Simulation summary

- Ni2Ge2STe3 (R3m): r2SCAN softest optical mode frequency at q = 0 (negative if unstable) 15.94 1/cm
- Tl3GeO6 (Cmc21): r2SCAN r2SCAN square-wire resistivity ρ (w = 8 nm, T = 300 K) 78.8 μΩ cm
- orthorhombic NiRh3 (No. 47): r2SCAN Drude plasma frequency 6.65 eV, rms Fermi velocity ⟨v_F²⟩^(1/2) 3.94 ×10⁵ m/s, bulk resistivity × electron mean free path 4.98 ×10⁻¹⁶ Ω m², minimum plasma frequency 6.09 eV, plasma frequency along the direction where it is highest 7.32 eV, electrical resistivity times electron mean free path (ρ·λ) for transport along the best axis 4.33 ×10⁻¹⁶ Ω m²
- phenacite-type germanium(IV) nitride, N_Ge: HSE06 trap level E_t − E_v (+/0) 0.87 eV, trap depth E_c − E_t (+/0) 2.83 eV, trap level E_t − E_v (0/−) 1.95 eV, trap depth E_c − E_t (0/−) 1.75 eV, trap level E_t − E_v (−/2−) 2.79 eV, trap depth E_c − E_t (−/2−) 0.91 eV
- tetragonal ZnGa2SiN4 (No. 121): PET-MAD-S 1.6 (machine-learned potential) volume 10.8 Å³/atom
- tetragonal Nb2VRu3 (No. 123): r2SCAN shortest V–Ru distance 2.55 Å, shortest Nb–Ru distance 2.74 Å
- tetragonal AgCu5 (No. 123), pressurized to 10 GPa: BEEF-vdW volume 12.4 Å³/atom
- triclinic CuC3N3H4Cl (No. 2): r2SCAN r2SCAN gap without SOC 2.42 eV